r²SCAN+U, Reuss's bound at 300 K run on CrFeTeO6 (P42nm) finished: Reuss bulk modulus at 300 K by r2SCAN+U = 201.6 GPa